r2SCAN+rVV10 predicts that KUOS2 [P21/m] has a net moment of 0.00 μB per atom.
HSE06+BSE gives CsBi2F7 [Cmmm] (+1.5% uniaxial strain along [001]) a binding energy of the lowest direct exciton of 0.980 eV, an energy of the lowest bright exciton of 3.819 eV and a refractive index at 589 nm with excitons of 1.896.
DFT (r2SCAN) predicts that ordered Cs0.5Li0.5F [C2/c] has an electrons per atom (filled shells, Cs 5p) of 5.9, a band centre from the valence band top (filled shells, Cs 5p) of -4.90 eV, an electrons per atom (filled shells, F 2p) of 5.9 and a band centre from the valence band top (filled shells, F 2p) of -0.60 eV.
DFT (r2SCAN) gives AgZnIn3 [P21/m] a states at the Fermi level per eV per atom of its element (Ag 4d) of 0.043, a states at the Fermi level per eV per atom of its element (Zn 3d) of 0.009, a states at the Fermi level per eV per atom of its element (In 5s) of 0.097 and a states at the Fermi level per eV per atom of its element (In 5p) of 0.33.
r2SCAN+U gives Ac2NpO6 [Pnnm] an electrons per atom (filled shells, Ac 6d) of 1.0, a band centre from the valence band top (filled shells, Ac 6d) of -2.15 eV, an electrons per atom (filled shells, Ac 5f) of 0.4, a band centre from the valence band top (filled shells, Ac 5f) of -1.58 eV, an electrons per atom (filled shells, Np 6d) of 1.6 and a band centre from the valence band top (filled shells, Np 6d) of -2.89 eV.
HSE06+SOC gives negative charge carriers (e⁻) in CaZnGe [P-6m2] a highest power factor over relaxation time (300 K) of 1.5 ×10¹⁰ W/(m K² s), a highest power factor over relaxation time (600 K) of 1.7 ×10¹⁰ W/(m K² s) and a highest power factor over relaxation time (900 K) of 0.82 ×10¹⁰ W/(m K² s).
r2SCAN with HSE06 band edges predicts that bismuth-site holmium in BiMg2O2(PO4) [Pnma] has an emission width at 300 K (electron capture at charge +1) of 0.64 eV.
r2SCAN+rVV10 gives NaTl5I6 [C2/m] a volume of 40.4 Å³ per atom.